First-principles data

We ran SevenNet-0+D3(BJ) (machine-learned potential) on Ag2CaSnS4 in I-42m, #121 (remark: doubtful: it relaxed to a cell whose proportions differ from the given one's by over 8%) and found that its unit-cell volume is 395.4 Å³ and its number of formula units Z is 2. When Cr2VO6 in P4_2/mnm, #136 is calculated with r²SCAN+U+rVV10, the unit-cell volume (18 atoms) is 172.1 Å³.